Calculated properties

[PBEsol+DMFT] NbLiCu4 (F-43m): electronic heat capacity coefficient γ = 10.710 mJ/(mol K²)
[PBEsol+DMFT] Pt3Rh (P-6m2): electronic heat capacity coefficient γ = 20.820 mJ/(mol K²)
[PBEsol+DMFT] AgCu2O4 (Imma), -1.5% biaxial strain in the (010) plane, other dimensions held: electronic heat capacity coefficient γ = 11.844 mJ/(mol K²)
[PBEsol+DMFT] Pd3In2Ge (P6/mmm): electronic heat capacity coefficient γ = 8.022 mJ/(mol K²)
[PBEsol+DMFT] fluorite-type cobalt disilicide (CoSi2) (Fm-3m), +6.75% shear strain between [110] and [001]: electronic heat capacity coefficient γ = 2.703 mJ/(mol K²) [lab value: unstrained CoSi2 (Fm-3m): Sommerfeld coefficient = 3.69 mJ/(mol K²) (low-temperature specific heat)]
[PBEsol+DMFT] ErCoC (P4_2/mmc): electronic heat capacity coefficient γ = 16.554 mJ/(mol K²)
[PBEsol+DMFT] Ti2N (dititanium nitride) (P-31m), (10-11)-oriented surface, 6.5 Å film: electronic heat capacity coefficient γ = 7.164 mJ/(mol K²)
[PBEsol+DMFT] ScRuCo2C (P4/mmm), -1% biaxial strain in the (001) plane: electronic heat capacity coefficient γ = 15.465 mJ/(mol K²)
[PBEsol+DMFT] PtVMoSe6 (Cm): electronic heat capacity coefficient γ = 7.515 mJ/(mol K²)
[PBEsol+DMFT] Co2Pd2Cu (I4mm): electronic heat capacity coefficient γ = 114.45 mJ/(mol K²)
[PBEsol+DMFT] Co5PtNi2 (I4/mmm): electronic heat capacity coefficient γ = 196.72 mJ/(mol K²)
[PBEsol+DMFT] YCuCoGe2 (I-4m2): electronic heat capacity coefficient γ = 21.940 mJ/(mol K²)